DFT results

Calculations on crystalline Ta₃TiN₄ on an a-HfO₂ substrate with DFT-r2SCAN (remark: a learned potential made the glass) yield a vacuum WF of the gate electrode with the dielectric removed of 5.107 eV and an unrelaxed interfacial separation energy per unit area of 1.025 J/m2.
Calculations on largely disordered TlW on amorphous HfSiO4 with 2 O/nm² between them with DFT-r2SCAN (remark: a learned potential made the glass) yield a vacuum WF of the gate electrode with the dielectric removed of 3.677 eV and an unrelaxed interfacial separation energy per unit area of 1.241 J/m2.
With DFT-r2SCAN, we obtain for FeTi on an a-ZrO₂ substrate (remark: a learned potential made the glass) a vacuum WF of the gate electrode with the dielectric removed of 3.54 eV and an unrelaxed interfacial separation energy per unit area of 3.74 J/m2.
With DFT-r2SCAN, we obtain for crystalline MoScN₂ on an a-ZrO₂ substrate, with 4.5 interfacial O atoms per nm² (remark: a learned potential made the glass) a vacuum WF of the gate electrode with the dielectric removed of 5.037 eV.
Calculations on crystalline W3Pt on amorphous ZrO2 with 7 O/nm² between them with DFT-r2SCAN (remark: a learned potential made the glass) yield a vacuum WF of the gate electrode with the dielectric removed of 5.609 eV and an unrelaxed interfacial separation energy per unit area of 2.172 J/m2.
With DFT-r2SCAN, we obtain for crystalline Nb₃Pt on an a-ZrO₂ substrate, with 2 interfacial O atoms per nm² (remark: a learned potential made the glass) a vacuum WF of the gate electrode with the dielectric removed of 4.514 eV and an unrelaxed interfacial separation energy per unit area of 3.555 J/m2.
With DFT-r2SCAN, we obtain for largely disordered NiTl on an a-HfO₂ substrate (remark: a learned potential made the glass) a vacuum WF of the gate electrode with the dielectric removed of 3.859 eV and an unrelaxed interfacial separation energy per unit area of 0.655 J/m2.